Computed values

According to G0W0@r2SCAN, with spin-orbit coupling where it matters, at 300 K, In2AlN3 [Cmc21] has a m*_DOS (holes, G0W0) of 1.88 m_e.